Crystal, Space group, System, Functional, Remark, Result
FeVSe2, "P-4m2, #115", at 600 kelvin, r2SCAN+rVV10, -, 3rd-order/2nd-order force ratio in percent for thermal displacements with classical statistics 25; percentage contribution of four-phonon processes to the scattering of heat-carrying phonons 11; percentage contribution of tunneling to thermal conductivity 2
beta-Na2S2, "P6_3/mmc, #194", free holes, r2SCAN+SOC, -, Seebeck coefficient α for a doping density of 1e+18/cm³ at 600 K 771 μV K⁻¹; Seebeck coefficient α for a doping density of 1e+19/cm³ at 600 K 573 μV K⁻¹; Seebeck coefficient α for a doping density of 1e+20/cm³ at 600 K 376 μV K⁻¹; Seebeck coefficient α for a doping density of 1e+21/cm³ at 600 K 187 μV K⁻¹
VSn, I4/mmm, -, PBEsol, -, volume per atom 18.6 Å³ per atom
Ag2WSe4, "I-42m, #121", -, HSE06, -, calculated Eg^dir 2.01 eV; calculated band gap including spin-orbit coupling 1.64 eV; calculated spin-orbit-corrected direct band-gap energy 1.97 eV
Mg2Rh3In, Cmmm, -, optB88-vdW, doubtful: it includes the strain energy of another functional's geometry, E_form -0.51 eV/atom
CaN2F2, "C2/m, #12", -, r2SCAN+rVV10, -, effective mass of electrons 3.80 m0
Na4CdP2, R-3m, -, r2SCAN+rVV10, -, volume per atom 25.9 Å³ per atom
BaSr2(AsO4)2, "R-3m, #166", free holes, HSE06+SOC, "The holes are so heavy that they may hop rather than move in bands, which the calculation assumes", Seebeck coefficient α for a doping density of 1e+18/cm³ at 600 K 853 μV K⁻¹; Seebeck coefficient α for a doping density of 1e+19/cm³ at 600 K 655 μV K⁻¹; Seebeck coefficient α for a doping density of 1e+20/cm³ at 600 K 457 μV K⁻¹; Seebeck coefficient α for a doping density of 1e+21/cm³ at 600 K 261 μV K⁻¹